Ca3Cu2Si4O14 (space group C2/c) by r2SCAN meta-GGA → conduction-band density-of-states effective mass 6.8 m_e, Nc at 300 K 4.4e+20 cm⁻³, energy separation to the next conduction band of the same spin 0.00 eV, exchange splitting between the conduction band minima of the two spin channels 0.08 eV, hole mass 20 m_e, hole density-of-states effective mass 8.5 m_e